Calculated properties

r2SCAN shifted to the HSE06 gap gives RaTiO3 in Pm-3m a photon energy at which the direct absorption coefficient reaches 10 μm⁻¹ of 3.54 eV, an absorption coefficient at 589 nm from direct transitions of 0.00 per μm and a theoretical maximum power conversion efficiency of a 0.5 μm thick solar cell from direct absorption of 4.0 %.
r2SCAN shifted to the HSE06 gap predicts that BGO (Bi4Ge3O12) has a photon energy at which the direct absorption coefficient reaches 10 μm⁻¹ of 5.18 eV, an absorption coefficient at 589 nm from direct transitions of 0.00 per μm and a theoretical maximum power conversion efficiency of a 0.5 μm thick solar cell from direct absorption of 0.0 %.
r2SCAN shifted to the HSE06 gap predicts that RuTa2(P2O7)3 in P21/c has a photon energy at which the direct absorption coefficient reaches 10 μm⁻¹ of 1.43 eV and a theoretical maximum power conversion efficiency of a 0.5 μm thick solar cell from direct absorption of 20.2 %.
r2SCAN+U shifted to the HSE06 gap gives orthorhombic aluminum titanium oxide (AlTi2O5) in Cmcm a photon energy at which the direct absorption coefficient reaches 10 μm⁻¹ of 0.70 eV and a theoretical maximum power conversion efficiency of a 0.5 μm thick solar cell from direct absorption of 13.7 %.
r2SCAN shifted to the HSE06 gap + spin-orbit coupling predicts that cubic rubidium lead magnesium fluoride (Rb4PbMg3F12) in Im-3m has a photon energy at which the direct absorption coefficient reaches 10 μm⁻¹ of 6.13 eV, an absorption coefficient at 589 nm from direct transitions of 0.00 per μm and a theoretical maximum power conversion efficiency of a 0.5 μm thick solar cell from direct absorption of 0.0 %.